With DFT (r2SCAN), we obtain for ordered Zr0.8Ti0.2Fe (P4/mmm) a resistivity times mean free path along worst axis of 13.1 ×10⁻¹⁶ Ω m² and a spin polarisation of current of 26 %.

Calculations on LaPd4CuSb2 (R-3m) with DFT (r2SCAN) yield a mean Bader basin volume (La) of 22.5 Å³, a mean Bader basin volume (Pd) of 19.2 Å³, a mean Bader basin volume (Cu) of 11.4 Å³ and a mean Bader basin volume (Sb) of 21.6 Å³.

Calculations on CsKBi2O4 (C2) with DFT (r2SCAN) yield an electrons per atom (filled shells, Cs 5p) of 5.9, a band centre from the valence band top (filled shells, Cs 5p) of -7.15 eV, an electrons per atom (filled shells, K 3p) of 6.0, a band centre from the valence band top (filled shells, K 3p) of -13.02 eV, an electrons per atom (filled shells, Bi 6s) of 1.6 and a band centre from the valence band top (filled shells, Bi 6s) of -8.52 eV.

With DFT (r2SCAN), we obtain for Ba6Pt2AgAu (R3) a mean Bader basin volume (Ba) of 37.6 Å³, a mean Bader basin volume (Pt) of 45.9 Å³, a mean Bader basin volume (Ag) of 52.7 Å³ and a mean Bader basin volume (Au) of 50.8 Å³.

With r2SCAN+rVV10, we obtain for Pd(001) on a Ca-terminated CaSnO3(010) substrate (remark: this method failed a lab check: a work of adhesion's change between two substrates) a work of separation of 1.24 J/m², a work of adhesion (at most twice the metal's surface energy) of 1.24 J/m² and a contact angle of 114 degrees.

With GAM, we obtain for Pb2MgSbBi (Cmc21) (remark: doubtful: it relaxed to a cell whose proportions differ from the given one's by over 8%; without LO-TO splitting) a top optical phonon of 201 cm⁻¹.

With DFT (r2SCAN), we obtain for LiInTeS4 (Imma) a mean electron mass of 0.30 electron masses.

With DFT (r2SCAN), we obtain for the (10-11) surface plane of TiTa2AlC2 (P63/mmc) (terminated by Al (out of AlC) over Ta, Ta, C (out of AlC), Ti, C, AlC and Ta and, on the other side, terminated by Ta over C, Al (out of AlC), Ta, Ti, Ta, C (out of AlC) and C) a mean surface energy of 2.48 J/m² and a mean tensile surface stress averaged over directions of 2.3 N/m.

With r2SCAN+rVV10, we obtain for (NH4)4P4S8·2H2O (Pbam) an energy above hull of 14 meV/atom, a cohesive energy of 3.41 eV/atom and a density of 1.65 g/cm³.

Calculations on BaMgAg2In2 (P-3m1) with DFT (r2SCAN) yield a colour CIELAB (L*) of 76, a colour CIELAB (a*) of 3, a colour CIELAB (b*) of -8 and a colour CIELAB (C*) of 9.

With DFT (r2SCAN), we obtain for Sc2MgRh4Zn (R-3m) a bulk modulus of 153 GPa.

Calculations on 2H-MoS2 with r2SCAN+rVV10 yield a density of 4.86 g/cm³, an energy above competing phases of 5 meV/atom and a cohesive energy of 5.04 eV/atom. As measured, it has a density of 5.06 g/cm³ (hexagonal, molybdenite, 288 K) and a cohesive energy of 1488.1 kJ/mol (molybdenite-2H, 298 K, enthalpy of atomisation from thermochemical data).

Calculations on YRhP (I41md) with DFT (PBEsol) yield a volume of 18.0 Å³ per atom.

With r2SCAN + spin-orbit coupling, we obtain for AgP3S6 (P2/c) a undoped conductivity over relaxation time (best conducting, 900 K) of 0.00011 ×10¹⁸ per Ω m s, a undoped conductivity over relaxation time (second, 900 K) of 0.00011 ×10¹⁸ per Ω m s and a undoped conductivity over relaxation time (third, 900 K) of 3.5e-05 ×10¹⁸ per Ω m s.

Calculations on PdTiO4 (Cmmm) with DFT (r2SCAN) yield an absorption of a small sphere in water (400 to 700 nm) of 6.4 μm²/μm³ and an absorption of a small sphere in water (700 to 1350 nm) of 1.3 μm²/μm³.

Calculations on NiO(OH)2 (P212121) with r2SCAN+U, with faces that a learned potential relaxed and DFT didn't yield a formation energy of a 5 nm particle, from slabs that a learned potential relaxed and DFT didn't of -0.803 eV per atom.

Calculations on an IrZr/a-SiO2 gate stack with r2SCAN with HSE06 band edges (remark: a learned potential made the glass; doubtful) yield a hole barrier of 5.651 eV.

With hybrid DFT (HSE06), we obtain for CuSeO3 (P21/m) a calculated least direct gap of 3.56 eV.

Calculations on SrAl2Te4 (P4/nbm) with r2SCAN+rVV10 yield an electron density of states mass of 0.30 m_e, an effective density of conduction states at 300 K of 4.1e+18 per cm³, a distance to the next conduction band of 1.22 eV, a hole mass of 0.63 m_e, a hole density of states mass of 2.0 m_e and an effective density of valence states at 300 K of 6.9e+19 per cm³.

With r2SCAN+rVV10, we obtain for the tetragonal AgInSe2(110)/tetragonal ZnSnAs2(110) heterointerface (remark: not checked against measurements) a valence offset (film less substrate) of -0.44 eV and a conduction offset (film less substrate) of -0.38 eV.

With WC, we obtain for the (001) surface plane of K3WS4 (I-43m) (7.6 Å film) (remark: doubtful) a density of states within about 0.2 eV of the Fermi level of 0.685 states/eV per atom.

Calculations on TaNbCSn (P-3m1) with PET-MAD-S 1.6 (machine-learned potential) yield an energy of formation of -0.47 eV per atom.

Calculations on TaVPt6 (P4/mmm) with DFT (r2SCAN) yield a volume of 15.3 Å³ per atom.

Calculations on a native aluminum interstitial (Al_i) in ordered Ga0.5Al1.5O3 (R-3) (in the growth that favours it most) with r2SCAN with HSE06 band edges (remark: further charges may be stable) yield a formation energy with Fermi level in mid gap of 3.72 eV.